crystal, space group, method, root-mean-square Fermi velocity [10⁵ m/s]
MoAl6, No. 63, r²SCAN, 4.41